Simulation summary

SCAN+rVV10 run on Cd1 Cl1 Sb1 in P21/m (remark: doubtful: this method may have relaxed the cell to another structure than the given one) finished: cell volume V = 172.6 Å³, number of atoms in the cell = 6
r2SCAN meta-GGA run on Pt4 Rh4 Ru1 in I4/mmm finished: unit cell volume (Z = 2) = 259.0 Å³, volume per atom = 14.39 Å³
PET-OMat-S (machine-learned potential) run on Al2 As1 In1 P2 in P3m1 finished: unit-cell volume (6 atoms) = 141.0 Å³, volume per atom = 23.51 Å³
PBE+U run on Hf3 Nb1 O8 in Pm-3m finished: unit cell volume (Z = 1) = 129.3 Å³, volume per atom = 10.77 Å³
revPBE run on fluorite CdF2 in Fm-3m finished: unit cell volume = 170.9 Å³, number of formula units Z = 4, volume per atom = 14.24 Å³
DFT (PBEsol) run on Al1 Ga1 Sb2 in P-4m2 finished: unit cell volume = 115.8 Å³, number of formula units Z = 1
BLYP run on Ta3 W1 in Pm-3n finished: volume of the unit cell (Z = 2) = 147.9 Å³, volume per atom = 18.49 Å³
r2SCAN meta-GGA run on Au3 Mg5 in Cmmm finished: cell volume (Z = 2) = 292.6 Å³, volume per atom = 18.29 Å³
DFT (PBEsol) run on Al2 Ga1 N4 Sc1 in Pmm2 finished: unit cell volume = 92.71 Å³, number of formula units Z = 1, volume per atom = 11.59 Å³
r2SCAN meta-GGA run on Ba2 Ge1 In1 Pt6 in C2/m finished: unit cell volume (20 atoms) = 459.6 Å³
r2SCAN meta-GGA run on Ac1 Be1 Ge1 in P63/mmc finished: volume of the unit cell = 137.5 Å³, number of formula units Z = 2
DFT (PBE) run on Co2 Cr15 Tm2 in R-3m finished: unit cell volume (hexagonal axes, 57 atoms) = 756.4 Å³
rVV10 run on Mn1 Nb1 Se5 in P21/m (remark: not the ground state) finished: volume of the unit cell = 315.4 Å³, number of atoms in the cell = 14
r2SCAN meta-GGA run on Cr4 Si5 Ta2 in Ibam finished: unit cell volume = 570.7 Å³, number of atoms in the cell = 44
rVV10 run on In1 Se2 in C2/m finished: unit cell volume (12 atoms) = 326.1 Å³
DFT (PBEsol) run on SiGe in Pmm2 finished: unit-cell volume = 170.2 Å³, number of formula units Z = 4
r2SCAN meta-GGA run on F7 Sc2 Tl1 in I4/mmm finished: unit cell volume = 271.8 Å³, number of atoms in the cell = 20
HSE06 hybrid DFT run on In1 Rh2 Ta2 in I4/mmm finished: unit cell volume = 168.0 Å³, number of atoms in the cell = 10
GFN1-xTB (tight binding) run on Al1 As4 Ga3 in R3m finished: cell volume V (hexagonal axes) = 562.3 Å³, number of atoms in the cell = 24
r2SCAN+rVV10 run on Sn4HgSeTe4 in I4mm finished: unit-cell volume = 599.1 Å³, number of atoms in the cell = 20, volume per atom = 29.96 Å³
rigid-ion Morse (force field) run on Ge1 O6 Si2 in C2 finished: unit cell volume = 247.2 Å³, number of formula units Z = 2
r2SCAN+rVV10 run on Hf1 Ni1 Se2 in P3m1 finished: unit cell volume = 76.16 Å³, number of atoms in the cell = 4
DFT (PBE) run on Ge1 O8 Si1 Zr2 in Cmm2 finished: cell volume = 261.9 Å³, number of formula units Z = 2
r2SCAN meta-GGA run on Gd4 Ge6 Zn5 in Cmc21 finished: volume of the conventional unit cell (Z = 4) = 1214 Å³
r2SCAN+SOC run on Ta3NbV2C6 in P4mm finished: unit cell volume = 126.2 Å³, number of formula units Z = 1, volume per atom = 10.52 Å³
r2SCAN meta-GGA run on Zn5Al in Cmmm finished: unit cell volume = 176.3 Å³, number of atoms in the cell = 12
PET-OMat-S (machine-learned potential) run on Cd2 Hg2 Se1 Te3 in Pmmm finished: unit cell volume (8 atoms) = 222.2 Å³
r2SCAN+U run on Mn3 O4 Sr1 in Cm finished: cell volume V (Z = 20) = 2192 Å³, volume per atom = 13.70 Å³
DFT (PBE) run on Cr1 O3 V2 in P4/mmm finished: unit cell volume (6 atoms) = 59.58 Å³
r2SCAN+D3(BJ) run on Pt1 S6 Ta2 in C2/m finished: unit cell volume (18 atoms) = 348.1 Å³, volume per atom = 19.34 Å³
HSE06 hybrid DFT run on PbGe4S2Se3 in R3m finished: volume of the unit cell (hexagonal axes, 30 atoms) = 704.4 Å³
r2SCAN meta-GGA run on In1 Ru2 Sc8 in Imm2 finished: unit-cell volume = 469.7 Å³, number of formula units Z = 2